{"formula": "Pt4Pd4Ir", "sg": "No. 139", "xc": "DFT (r2SCAN)", "cell volume V (Z = 2) [Å³]": 270.5}
{"formula": "HgSrTe2", "sg": "No. 166", "xc": "r2SCAN+rVV10", "cell volume V (hexagonal axes) [Å³]": 392.2, "number of formula units Z": 3, "volume per atom [Å³]": 32.68}
{"formula": "Sc2InGaO6", "sg": "P-3m1", "xc": "MACE-MPA-0+D3(BJ) (machine-learned potential)", "conventional cell volume [Å³]": 123.5, "number of formula units Z": 1}
{"formula": "SnMn2NiO6", "sg": "No. 146", "xc": "BLYP", "remark": "not the ground state", "unit-cell volume (hexagonal axes, 30 atoms) [Å³]": 339.0}
{"formula": "Li2SiTeS2", "sg": "No. 36", "xc": "DFT (r2SCAN)", "volume of the unit cell [Å³]": 546.5, "number of formula units Z": 4, "volume per atom [Å³]": 22.77}
{"formula": "Sn2Cu2Zr", "sg": "No. 139", "xc": "DFT (PBEsol)", "cell volume V [Å³]": 184.7, "number of formula units Z": 2}
{"formula": "SnTiSr2O6", "sg": "No. 123", "xc": "PET-MAD-S 1.6 (machine-learned potential)", "conventional cell volume (10 atoms) [Å³]": 126.8}
{"formula": "FeTiLa2O6", "sg": "No. 123", "xc": "MACE-MPA-0 (machine-learned potential)", "conventional cell volume [Å³]": 123.6, "number of formula units Z": 1}
{"formula": "NdRb3Sb2O6", "sg": "No. 164", "xc": "DFT (r2SCAN)", "volume of the unit cell [Å³]": 253.0, "number of atoms in the cell": 12}
{"formula": "MnAgBr3", "sg": "No. 12", "xc": "DFT (PBEsol)", "volume of the conventional unit cell (20 atoms) [Å³]": 518.0}
{"formula": "Cd4CsAs2I3", "sg": "No. 115", "xc": "r2SCAN+rVV10", "cell volume [Å³]": 355.5, "number of formula units Z": 1, "volume per atom [Å³]": 35.55}
{"formula": "VTaO5", "sg": "No. 10", "xc": "PET-OMat-S (machine-learned potential)", "unit cell volume (Z = 2) [Å³]": 186.4}
{"formula": "GaCa2GeN", "sg": "No. 11", "xc": "DFT (r2SCAN)", "unit cell volume [Å³]": 202.3, "number of formula units Z": 2, "volume per atom [Å³]": 20.23}
{"formula": "Mn2ZnO4", "sg": "No. 141", "xc": "r2SCAN+U", "unit-cell volume [Å³]": 303.2, "number of atoms in the cell": 28}
{"formula": "Zn2Ni2Ge", "sg": "No. 139", "xc": "DFT (r2SCAN)", "unit cell volume (10 atoms) [Å³]": 122.9, "volume per atom [Å³]": 12.29}
{"formula": "ordered Ca4Sn0.5Ge0.5P", "sg": "No. 139", "xc": "r2SCAN+SOC", "unit-cell volume (24 atoms) [Å³]": 710.9}
{"formula": "AgCuSnF6", "sg": "P-31c", "xc": "DFT (r2SCAN)", "unit cell volume [Å³]": 269.1, "number of formula units Z": 2, "volume per atom [Å³]": 14.95}
{"formula": "FeCrB2", "sg": "No. 63", "xc": "DFT (r2SCAN)", "unit cell volume (Z = 4) [Å³]": 134.4}
{"formula": "rock-salt AgCl", "sg": "No. 225", "xc": "vdW-DF2", "unit cell volume (8 atoms) [Å³]": 190.1}
{"formula": "Sn9CuIrK4", "sg": "No. 129", "xc": "r2SCAN+rVV10", "conventional cell volume [Å³]": 1059, "number of formula units Z": 2}
{"formula": "Cd3ZnS3Se", "sg": "Pmm2", "xc": "DFT (PBEsol)", "volume of the unit cell [Å³]": 192.7, "number of formula units Z": 1}
{"formula": "ordered Hf0.75Ti0.25N", "sg": "No. 65", "xc": "DFT (PBEsol)", "unit-cell volume (16 atoms) [Å³]": 175.1}
{"formula": "AuIn2", "sg": "Fm-3m", "xc": "r2SCAN, at 300 K with vibrations", "unit cell volume [Å³]": 288.6, "number of formula units Z": 4}
{"formula": "Sc3AlN4", "sg": "P-43m", "xc": "SevenNet-0+D3(BJ) (machine-learned potential)", "cell volume V (8 atoms) [Å³]": 106.0, "volume per atom [Å³]": 13.26}
{"formula": "Au2SbI", "sg": "No. 141", "xc": "r2SCAN+rVV10", "unit cell volume [Å³]": 1866, "number of atoms in the cell": 64}
{"formula": "Ga2Ir2La", "sg": "No. 139", "xc": "hybrid DFT (HSE06)", "unit cell volume [Å³]": 188.0, "number of formula units Z": 2, "volume per atom [Å³]": 18.80}
{"formula": "Ga3Al2N3Sb2", "sg": "R3m", "xc": "DFT (PBEsol)", "unit cell volume (hexagonal axes, 30 atoms) [Å³]": 495.1}
{"formula": "Cs5Sb2I2", "sg": "No. 64", "xc": "r2SCAN+rVV10", "unit cell volume (36 atoms) [Å³]": 1838}
{"formula": "MnFe2Ru", "sg": "I4/mmm", "xc": "MACE-MPA-0 (machine-learned potential)", "volume of the unit cell [Å³]": 94.87, "number of formula units Z": 2}
{"formula": "ordered InGaSb0.5As0.5Bi", "sg": "No. 160", "xc": "PET-OMAD-S (machine-learned potential)", "cell volume V (hexagonal axes) [Å³]": 1513, "number of atoms in the cell": 48}
{"formula": "HfZrC2", "sg": "R-3m", "xc": "DFT (PBEsol)", "volume of the conventional unit cell (hexagonal axes) [Å³]": 299.3, "number of formula units Z": 6, "volume per atom [Å³]": 12.47}
{"formula": "GaTl2Hf3B3", "sg": "No. 150", "xc": "DFT (PBEsol)", "unit-cell volume (18 atoms) [Å³]": 286.2}